Crystal & Symmetry & Theory & Result & lab value \\
\hline
cesium potassium iron bromide (CsKFeBr4) & P-1 & r²SCAN+U+rVV10 shifted to the HSE06 gap & n(0) 1.74; electronic contribution to the dielectric constant 3.02; refractive index at 589 nm 1.77; Δn(λ → ∞) 0.021; optical birefringence at 589 nm 0.023; Abbe number Vd 30 & - \\
cesium yttrium zinc selenide (CsYZnSe3) & Cmcm & r²SCAN+rVV10 shifted to the HSE06 gap & n(0) 2.29; electronic contribution to the dielectric constant 5.22; refractive index at 589 nm 2.41; Δn(λ → ∞) 0.114; optical birefringence at 589 nm 0.146; Abbe number Vd 13 & - \\
FK2NbO3 & I4mm & r²SCAN shifted to the HSE06 gap & n(0) 1.85; electronic contribution to the dielectric constant 3.42; refractive index at 589 nm 1.90; Δn(λ → ∞) 0.092; optical birefringence at 589 nm 0.119; Abbe number Vd 24 & - \\
C6H11NO2 & P-1 & r²SCAN+rVV10 shifted to the HSE06 gap & n(0) 1.62; electronic contribution to the dielectric constant 2.61; refractive index at 589 nm 1.63; Δn(λ → ∞) 0.103; optical birefringence at 589 nm 0.109; Abbe number Vd 68 & - \\
FOY & Pnma & r²SCAN shifted to the HSE06 gap & n(0) 1.78; electronic contribution to the dielectric constant 3.16; refractive index at 589 nm 1.80; Δn(λ → ∞) 0.035; optical birefringence at 589 nm 0.037; Abbe number Vd 58 & FOY (orthorhombic): refractive index = 1.76 (at 589 nm) \\
F4IrO2Rb2 & C2/m & r²SCAN shifted to the HSE06 gap & n(0) 1.86; electronic contribution to the dielectric constant 3.47; refractive index at 589 nm 1.98; Δn(λ → ∞) 0.634; optical birefringence at 589 nm 0.968; direct absorption edge (α = 1 μm⁻¹) 1.87 eV & - \\
CuFeO6Pb2Sr2 & Pnc2 & r²SCAN+U shifted to the HSE06 gap & n(0) 2.37; electronic contribution to the dielectric constant 5.64; refractive index at 589 nm 2.56; Δn(λ → ∞) 0.113; optical birefringence at 589 nm 0.157; direct absorption edge (α = 1 μm⁻¹) 2.77 eV & - \\
yttrium hafnium iridium oxide (YHfIrO6) & P-31c & r²SCAN shifted to the HSE06 gap & n(0) 2.67; electronic contribution to the dielectric constant 7.14; refractive index at 589 nm 1.63; Δn(λ → ∞) 0.726; optical birefringence at 589 nm 2.035; direct absorption edge (α = 1 μm⁻¹) 1.53 eV & - \\
defect chalcopyrite HgIn2Te4 & I-4 & r²SCAN+rVV10 shifted to the HSE06 gap & n(0) 3.08; electronic contribution to the dielectric constant 9.48; refractive index at 589 nm 3.75; Δn(λ → ∞) 0.027; optical birefringence at 589 nm 0.073; direct absorption edge (α = 1 μm⁻¹) 1.36 eV & HgIn2Te4 (defect stannite, I-42m): electronic permittivity = 8.57 (single crystal, in the basal plane, 300 K, infrared reflectivity) \\
CeMgO6Te & P-31c & r²SCAN shifted to the HSE06 gap & n(0) 2.02; electronic contribution to the dielectric constant 4.07; refractive index at 589 nm 2.09; Δn(λ → ∞) 0.020; optical birefringence at 589 nm 0.029; Abbe number Vd 17 & - \\
AtBiCdO2 & P21/m & r²SCAN+rVV10 shifted to the HSE06 gap & n(0) 2.42; electronic contribution to the dielectric constant 5.84; refractive index at 589 nm 2.58; Δn(λ → ∞) 0.164; optical birefringence at 589 nm 0.193; direct absorption edge (α = 1 μm⁻¹) 2.86 eV & - \\
Hg2SiTe4 & I-4 & r²SCAN+rVV10 shifted to the HSE06 gap & n(0) 3.30; electronic contribution to the dielectric constant 10.9; refractive index at 589 nm 4.29; Δn(λ → ∞) 0.119; optical birefringence at 589 nm 0.308; direct absorption edge (α = 1 μm⁻¹) 1.38 eV & - \\
Mn2O(PO4) & P-1 & r²SCAN+U shifted to the HSE06 gap & n(0) 1.98; electronic contribution to the dielectric constant 3.92; refractive index at 589 nm 2.29; Δn(λ → ∞) 0.204; optical birefringence at 589 nm 0.838; direct absorption edge (α = 1 μm⁻¹) 1.84 eV & - \\
ordered Sr0.5Ca0.5AgCl3 & R3 & r²SCAN+rVV10 shifted to the HSE06 gap & n(0) 1.77; electronic contribution to the dielectric constant 3.14; refractive index at 589 nm 1.80; Δn(λ → ∞) 0.005; optical birefringence at 589 nm 0.004; Abbe number Vd 38 & - \\
lithium protactinium bromide (Li2PaBr6) & P-31c & r²SCAN+rVV10 shifted to the HSE06 gap & n(0) 1.81; electronic contribution to the dielectric constant 3.29; refractive index at 589 nm 1.85; Δn(λ → ∞) 0.034; optical birefringence at 589 nm 0.038; Abbe number Vd 37 & - \\
BrCl3Pt & Cc & r²SCAN+rVV10 shifted to the HSE06 gap & n(0) 2.44; electronic contribution to the dielectric constant 5.94; refractive index at 589 nm 2.88; Δn(λ → ∞) 0.173; optical birefringence at 589 nm 0.283; direct absorption edge (α = 1 μm⁻¹) 2.28 eV & - \\